1. baddeleyite (ZrO2), Sr at the Zr position adjacent to an O vacancy (Sr_Zr–V_O): HSE06 hybrid DFT (remark: the host may rearrange around Sr_Zr–v_O(+2); the host may rearrange around Sr_Zr(+2)) binding energy for Fermi level at the host's own trapped hole's level (positive = bound) 0.56 eV
2. triclinic aluminum tungsten oxide (Al2WO5) (P-1, no. 2): r2SCAN meta-GGA average volume per atom 11 Å^3/atom
3. monoclinic Ag2In2SeS3 (C2, no. 5), ε_biax = +1.5% in the (001) plane, all other strains zero: r2SCAN meta-GGA wavenumber of the lowest-lying optical phonon at the Brillouin zone centre (negative if imaginary) 31.79 cm-1
4. Ti3Se2S4 (P3m1): r2SCAN+rVV10 ρλ along the worst axis 565 ×10⁻¹⁶ Ω m²
5. Co2ScSnO6 (R3): r2SCAN+U and HSE06 largest squared electromechanical coupling factor for thickness-shear vibration 1.5 %, thin-film piezo coefficient e31f (max.) 0.54 C m⁻², maximum energy harvesting figure of merit 2.7 GPa
6. Hf4FeP (P4/mcc): r2SCAN meta-GGA ω_p 2.83 eV, Fermi velocity v_F (rms) 2.83 ×10⁵ m/s, product of resistivity and mean free path 20.3 ×10⁻¹⁶ Ω m², smallest principal plasma frequency 2.15 eV, max. plasma freq. 3.85 eV, ρ_0λ along the best axis 13.0 ×10⁻¹⁶ Ω m²
7. CH5S (Cc): r2SCAN+rVV10 electric field gradient V_zz at C 0.05 ×10²¹ V/m², EFG asymmetry (C) 0.36, electric field gradient V_zz at S -25.5 ×10²¹ V/m², EFG asymmetry (S) 0.50, S quadrupolar coupling magnitude 42.7 MHz, highest S NQR frequency 22.3 MHz
8. tetragonal HfSiO4 (I41/amd, no. 141), P at the Si position adjacent to Ti at the Hf position (P_Si–Ti_Hf): PBE0 binding energy for (P_Si–Ti_Hf)^{+} formed from P_Si^{+} + Ti_Hf^{0} (positive = bound) 0.12 eV, binding energy for (P_Si–Ti_Hf)^{0} formed from P_Si^{+} + Ti_Hf^{-} (positive = bound) 0.55 eV, binding energy for (P_Si–Ti_Hf)^{-} formed from P_Si^{+} + Ti_Hf^{2-} (positive = bound) 1.02 eV, binding energy for (P_Si–Ti_Hf)^{2-} formed from P_Si^{-} + Ti_Hf^{-} (positive = bound) 0.14 eV, binding energy for (P_Si–Ti_Hf)^{3-} formed from P_Si^{-} + Ti_Hf^{2-} (positive = bound) 0.10 eV
9. orthorhombic intermetallic Ba2CuZn (Amm2, no. 38): r2SCAN meta-GGA interband ε_2 at 0.5 eV 77, interband ε_2 at 0.75 eV 52, interband ε_2 at 1 eV 28, interband ε_2 at 1.25 eV 23, interband ε_2 at 1.5 eV 18, interband ε_2 at 2 eV 7.7
10. tetragonal intermetallic Ca2Rh4Ga3Sn (P-4m2, no. 115): r2SCAN meta-GGA enthalpy of formation -0.7 eV/atom
11. monoclinic thallium copper selenide (TlCu3Se2) (C2/m, no. 12): r2SCAN+rVV10 calculated direct band gap 0.40 eV
12. rhombohedral ordered Ga0.5Al0.5O (R-3m, no. 166): HSE06+SOC undoped conductivity σ divided by scattering time τ at 300 K 1.5 ×10¹⁸ per Ω m s, undoped conductivity σ divided by scattering time τ at 600 K 8.1 ×10¹⁸ per Ω m s, undoped conductivity σ divided by scattering time τ at 900 K 17 ×10¹⁸ per Ω m s
13. Ca4Ag4Te4ICl3 (Cm): SevenNet-l3i5+D3(BJ) (machine-learned potential) (remark: doubtful: the cell and its end members may not have kept one structure) mixing energy relative to CaAgTeI and CaAgTeCl in the R-3m structure 18.54 meV/atom
14. rhombohedral calcium iridium oxide (Ca3IrO6) (R-3, no. 148), neutral O vacancy (V_O), Wyckoff position 18f (0.03, 0.19, 0.4), in the O-rich limit: r2SCAN meta-GGA formation energy of the unrelaxed defect 4.14 eV, net moment change 0.1 Bohr magnetons
15. monoclinic indium gallium zinc oxide (InGaZnO4) (P2/m, no. 10), Al at the Ga position adjacent to an O vacancy (Al_Ga–V_O), long-range-ordered alloy: r2SCAN meta-GGA charge-state transition level (2+/0) referenced to the VBM 1.50 eV
16. monoclinic C2H4N2Se2 (P21/c, no. 14), pressure: 2 GPa: DD-r2SCANH calculated lowest direct bandgap 3.337 eV
17. trigonal potassium cadmium chromium bromide (KCdCrBr6) (P312, no. 149): DD-PBE0 net magnetization 0.3 μB per atom
18. trigonal HfTi3C2Se2 (P3m1, no. 156): r2SCAN meta-GGA shear modulus G 125 GPa, E 301 GPa, Poisson's ratio 0.20, density ρ 7.44 g/cm^3, bulk modulus under hydrostatic loading 168 GPa, A_U 0.04
19. orthorhombic Al5As3S3 (Pmm2, no. 25): r2SCAN meta-GGA frequency of the strongest IR mode 373 cm-1, intensity of the strongest infrared line 1043 km/mol, sum of IR intensities 4837 km/mol, frequency of the highest polar LO mode 551 cm-1
20. rhombohedral ZrHf2SiC4 (R3m, no. 160): PET-OMat-S (machine-learned potential) (remark: without LO-TO splitting) highest phonon wavenumber at q = 0 (without LO–TO splitting) 677 cm-1
21. orthorhombic C9H3Cl4NO2 (P212121, no. 19): r2SCAN+rVV10 electric field gradient V_zz at N -10.6 ×10²¹ V/m², EFG asymmetry (N) 0.37, N quadrupolar coupling magnitude 5.23 MHz, highest N NQR frequency 4.41 MHz
22. monoclinic yttrium zirconium nitride (Y2ZrN3) (C2/m, no. 12): r2SCAN meta-GGA average volume per atom 14 Å^3/atom
23. orthorhombic intermetallic SrAuCd (Pnma, no. 62): r2SCAN meta-GGA elastic constant C11 72.7 GPa, elastic constant C12 40.5 GPa, elastic constant C13 32.6 GPa, elastic constant C22 70.4 GPa, elastic constant C23 49.2 GPa, elastic constant C33 75.5 GPa
24. hexagonal scandium diboride (11-20) on orthorhombic molybdenum trioxide (100): r2SCAN+rVV10 minimum interfacial distance 1.41 Å, interface dipole -2.82 eV